Sc5Zn6Zr (#65) by DFT-r2SCAN -> magnetisation 0.072 T, spin polarisation at Fermi level -5 %
Gd7I12Ru (#148) by r2SCAN+rVV10 shifted to the HSE06 gap -> refractive index at 589 nm (across c) 2.49, refractive index at 589 nm (along c) 2.19